Calculated properties

Crystal & Symmetry & Theory & Remark & Result \\
\hline
CuCd(SeO3)2 & P21/c & r²SCAN & - & volume of the conventional unit cell (40 atoms) 572.0 Å³ \\
SrFe2As2 (strontium iron arsenide) & I4/mmm & r²SCAN & - & volume of the conventional unit cell (Z = 2) 199.9 Å³; volume per atom 19.99 Å³ \\
SbB5N6 & Amm2 & GFN1-xTB (tight binding) & - & volume of the conventional unit cell 261.3 Å³; number of formula units Z 2; volume per atom 10.89 Å³ \\
Al5NAs3Sb & Cm & r²SCAN & - & volume of the conventional unit cell 416.1 Å³; number of atoms in the cell 20; volume per atom 20.80 Å³ \\
Ca8Ti7GeO24 & I4/m & HSE06 & - & volume of the conventional unit cell (80 atoms) 881.6 Å³ \\
CdI2-type nickel(IV) oxide & - & r2SCAN+U+rVV10 & - & volume of the conventional unit cell 28.89 Å³; number of formula units Z 1; volume per atom 9.630 Å³ \\
Li2CdPb & Fm-3m & r²SCAN & - & volume of the conventional unit cell (Z = 4) 316.2 Å³ \\
Ba3In4O9 & R-3 & PBEsol & - & volume of the conventional unit cell (hexagonal axes) 733.9 Å³; number of formula units Z 3 \\
Sr4PdCuZn2 & P-62m & r²SCAN & - & volume of the conventional unit cell (Z = 3) 794.8 Å³ \\
Ta4Al & I4/m & EAM (force field) & doubtful: it relaxed to a cell whose proportions differ from the given one's by over 8% & volume of the conventional unit cell (Z = 2) 181.8 Å³ \\
petzite Ag3AuTe2 & - & r2SCAN+rVV10 & - & volume of the conventional unit cell (48 atoms) 1114 Å³ \\
FrNpTe2 & P63/mmc & r2SCAN+rVV10 & - & volume of the conventional unit cell 335.0 Å³; number of atoms in the cell 8 \\
Ca3LaFe4C4 & I4mm & vdW-DF3-opt1 & - & volume of the conventional unit cell (Z = 2) 379.8 Å³ \\
HfCu2 & P6/mmm & r²SCAN & - & volume of the conventional unit cell 44.37 Å³; number of atoms in the cell 3 \\
Cd2PbSSeTe & I4mm & r²SCAN & - & volume of the conventional unit cell (Z = 2) 311.2 Å³ \\
LuSi (lutetium monosilicide) & P21/m & HISS & - & volume of the conventional unit cell 79.70 Å³; number of atoms in the cell 4 \\